First-principles data

compound; space group; theory; volume after relaxation with a machine-learning potential only [Å³ per atom]; ML-potential formation energy at its own relaxed geometry [eV atom⁻¹]; ML-potential energy above competing phases at the potential's own optimised structure [meV atom⁻¹]
Rh2CuH3; P-3m1; a learned potential, which relaxed it where DFT didn't; 7.77; 0.036; 44